crystal	space group	system	method	remark	result
C10H14MgN4O8	P-1	at 2 GPa	r2SCAN+D3(BJ)	doubtful	hole mass (harmonic mean over directions) 7.920 m_e
Zn2GaAl3O8	R-3m	+2.4% biaxial strain in the (0001) plane, other dimensions held	r2SCAN+D4	-	energy relative to the unstrained cell 16.57 meV/atom; mean in-plane stress, positive in tension 11.00 GPa
LaVO4	P21/c	Si on V's site	r2SCAN with HSE06 band edges	further charges may be stable	transition level above valence band (0/-1) 1.46 eV; transition level below conduction band (0/-1) 3.69 eV
ZnInSnP3	C222	temperature: 300	Boltzmann equation in PET-MAD, on a structure that the potential relaxed and DFT didn't	-	share of the lattice thermal conductivity that is tunnelling between modes at 300 K by the Boltzmann equation in a learned potential 0.48 %; share of the heat-carrying phonons' scattering that is by four-phonon collisions at 300 K by the Boltzmann equation in a learned potential 18.6 %; free path beyond which half of the heat is carried at 300 K by the Boltzmann equation in a learned potential 407.2 nm; lattice thermal conductivity along a at 300 K by the Boltzmann equation in a learned potential 30.17 W/(m K); lattice thermal conductivity along b at 300 K by the Boltzmann equation in a learned potential 35.50 W/(m K); lattice thermal conductivity along c at 300 K by the Boltzmann equation in a learned potential 34.38 W/(m K)